Calculated properties

Within r2SCAN, ScRuPtSn (I-4m2) is found to have a N(EF) with SOC of 0.25 per eV per atom.
Within r2SCAN, orthorhombic Pt₅Cu₂Si (Pbam) is found to have a N(EF) with SOC of 0.55 per eV per atom and a spin-orbit-corrected cohesive energy E_coh of 5.11 eV per atom.
Within r2SCAN, monoclinic SrPd₂Sn₂ (C2/m) is found to have a N(EF) with SOC of 0.38 per eV per atom.
Within r2SCAN, tetragonal SrY₂Sn₉ (P4/mmm) is found to have a N(EF) with SOC of 0.55 per eV per atom.
Within r2SCAN, tetragonal La₂MgHf (P4/mmm) is found to have a N(EF) with SOC of 0.97 per eV per atom and a spin-orbit-corrected cohesive energy E_coh of 3.76 eV per atom.
Within r2SCAN, Y3Ag4Sn4 (Immm) is found to have a N(EF) with SOC of 0.21 per eV per atom.
Within r2SCAN, trigonal Ba₂PdSn₆ (P3̄m1) is found to have a N(EF) with SOC of 0.37 per eV per atom.
monoclinic CoZnSb₆ (C2/m) was studied in r2SCAN+rVV10, where its N(EF) with SOC equals 0.39 per eV per atom.
Within r2SCAN, ScPd3Sn2 (Cmmm) is found to have a N(EF) with SOC of 0.40 per eV per atom.
Within r2SCAN, cubic LaAu₅ (F4̄3m) is found to have a N(EF) with SOC of 0.51 per eV per atom.
orthorhombic Mg₂Pt₂Sn (Immm) was studied in r2SCAN, where its N(EF) with SOC equals 0.35 per eV per atom.
Within r2SCAN+rVV10, Sr2Bi (I4/mmm) is found to have a N(EF) with SOC of 0.29 per eV per atom.
orthorhombic Cs₂NaPbP₂ (Ibam) was studied in r2SCAN+rVV10, where its N(EF) with SOC equals 0.28 per eV per atom.
orthorhombic Y₆Au₅ (Immm) was studied in r2SCAN, where its N(EF) with SOC equals 0.63 per eV per atom.
orthorhombic HfTaCr (Imma) was studied in r2SCAN, where its N(EF) with SOC equals 1.09 per eV per atom and its spin-orbit-corrected cohesive energy E_coh equals 5.62 eV per atom.
Within r2SCAN, tetragonal MgRh₁₄Ir (P4/mmm) is found to have a N(EF) with SOC of 1.05 per eV per atom and a spin-orbit-corrected cohesive energy E_coh of 5.18 eV per atom.
Within r2SCAN, tetragonal Sr₂Pd₃GaSb₄ (P4̄m2) is found to have a N(EF) with SOC of 0.34 per eV per atom.
Within r2SCAN+rVV10, LaRhSb2 (P4/nmm) is found to have a N(EF) with SOC of 0.62 per eV per atom.
tetragonal Sr₄Au₂N (I4/mmm) was studied in r2SCAN, where its N(EF) with SOC equals 0.47 per eV per atom.
Within r2SCAN, tetragonal Y₂TaPt₃Si₄ (P4̄m2) is found to have a N(EF) with SOC of 0.38 per eV per atom and a spin-orbit-corrected cohesive energy E_coh of 5.99 eV per atom.
tetragonal BaMg₂AuZn (I4mm) was studied in r2SCAN, where its N(EF) with SOC equals 0.66 per eV per atom.
rhombohedral Mn₂Sn(PO₄)₃ (R3̄c) was studied in r2SCAN+U, where its N(EF) with SOC equals 0.16 per eV per atom.
monoclinic Pd₆Au₃Te (P2₁/m) was studied in r2SCAN, where its N(EF) with SOC equals 0.41 per eV per atom.
Within r2SCAN, Ti2CoNiPt2Zn2 (P-4m2) is found to have a N(EF) with SOC of 0.49 per eV per atom and a spin-orbit-corrected cohesive energy E_coh of 4.60 eV per atom.
tetragonal Sr₂PtAu (P4/mmm) was studied in r2SCAN, where its N(EF) with SOC equals 0.43 per eV per atom.
Within r2SCAN+rVV10, Th3P4-type U₃Sb₄ is found to have a N(EF) with SOC of 0.70 per eV per atom.
TiTa3W4 (Immm) was studied in r2SCAN, where its N(EF) with SOC equals 0.91 per eV per atom and its spin-orbit-corrected cohesive energy E_coh equals 7.23 eV per atom.
orthorhombic PrPtSn (Pnma) was studied in r2SCAN, where its N(EF) with SOC equals 0.55 per eV per atom.
Within r2SCAN+rVV10, orthorhombic La₅GeBi₂ (Pbam) is found to have a N(EF) with SOC of 0.91 per eV per atom.
orthorhombic YBi₂F₁₁ (Ibam) was studied in r2SCAN, where its N(EF) with SOC equals 0.06 per eV per atom.
Within r2SCAN, hexagonal LaPtAs (P6₃/mmc) is found to have a N(EF) with SOC of 0.20 per eV per atom.
Within r2SCAN, σ-Ta₂Al (P4₂/mnm) is found to have a N(EF) with SOC of 0.55 per eV per atom and a spin-orbit-corrected cohesive energy E_coh of 6.51 eV per atom.